compound, space group, method, E − E(I-42m ordering) [meV atom⁻¹]
Li2HgBr4, I-4, DFT (r2SCAN), 0.144